First-principles data

[r2SCAN+U] SrMg6Al6Ti2O20 (R-3): shear modulus = 99 GPa, Young's modulus E = 249 GPa
[DFT (r2SCAN)] Mo2CoAs3 (Pnma): shear modulus = 83 GPa, Young's modulus E = 206 GPa
[DFT (r2SCAN)] UB12H12 (P31c): shear modulus = 18.6 GPa, Young's modulus E = 45.3 GPa, Poisson coefficient = 0.22, density = 2.73 g/cm³, incompressibility K = 27.0 GPa, universal anisotropy index A^U = 0.20
[r2SCAN+rVV10] 2H-NbSe2: shear modulus = 27.0 GPa, Young's modulus E = 67.4 GPa, Poisson coefficient = 0.25, density = 6.21 g/cm³, incompressibility K = 34.2 GPa, universal anisotropy index A^U = 3.5; vs observed: density 6.3 g/cm³ (hexagonal, 298 K), bulk modulus 41 GPa
[DFT (r2SCAN)] BaPd2Ge (Pmmn): shear modulus = 17.8 GPa, Young's modulus E = 48.7 GPa, Poisson coefficient = 0.37, density = 7.43 g/cm³, incompressibility K = 59.4 GPa, universal anisotropy index A^U = 2.7
[DFT (r2SCAN)] Zr2Cu3Zn (P6_3/mmc): shear modulus = 56.8 GPa, Young's modulus E = 147 GPa, Poisson coefficient = 0.29, density = 7.87 g/cm³, incompressibility K = 117 GPa, universal anisotropy index A^U = 0.03
[DFT (r2SCAN)] Mn2NiGe (I-4m2): shear modulus = 39 GPa, Young's modulus E = 105 GPa
[DFT (r2SCAN)] In3Zr4SnTe4 (P-4m2): shear modulus = 55 GPa, Young's modulus E = 137 GPa